Hg6ZnCd5Se4Te8 [Fmm2] by r²SCAN → unit cell volume (96 atoms) 3130 Å³
SnSi5 [P3m1] by MACE-MPA-0 (machine-learned potential) → unit cell volume 137.0 Å³, number of formula units Z 1, volume per atom 22.83 Å³
C11H12ClN [P21] by r2SCAN+rVV10 → unit cell volume 472.0 Å³, number of formula units Z 2
tetragonal Mo5Si3 [I4/mcm] by r²SCAN → unit cell volume 455.9 Å³, number of formula units Z 4
zinc-blende ZnS by LDA → unit cell volume (Z = 4) 149.6 Å³
Y2CdGa3Ge [Cmcm] by r²SCAN → unit cell volume 588.0 Å³, number of atoms in the cell 28
NaVSiO5 [Cc] by r²SCAN → unit cell volume (Z = 4) 357.8 Å³
Cs3FeO4 [I4/mmm] by GGA-PBEsol → unit cell volume (Z = 2) 353.0 Å³, volume per atom 22.06 Å³
rutile MoO2 [P4_2/mnm] by GGA-PBEsol → unit cell volume 67.49 Å³, number of formula units Z 2
Sn5STe4 [R-3m] by r²SCAN → unit cell volume (hexagonal axes) 917.2 Å³, number of formula units Z 3, volume per atom 30.57 Å³
Li4ZnP2 [R3m] by HSE06 → unit cell volume (hexagonal axes) 295.7 Å³, number of formula units Z 3, volume per atom 14.08 Å³
PtZnIn [F-43m] by SCAN → unit cell volume (12 atoms) 228.3 Å³, volume per atom 19.03 Å³
La2PN [P4/mmm] by GGA-PBE → unit cell volume (Z = 1) 94.13 Å³
Fe2Co2Ni [I4mm] by PET-OMat-S (machine-learned potential) → unit cell volume (Z = 2) 113.1 Å³
BeLa2Sb2S [P-6m2] by GGA-PBE → unit cell volume 209.1 Å³, number of atoms in the cell 6
Rb3Cu3As2 [I-43m] by r2SCAN+rVV10 → unit cell volume 864.3 Å³, number of atoms in the cell 32